Simulation summary

double perovskite Pr2MgIrO6 | r2SCAN meta-GGA | volume 12.3 Å³ per atom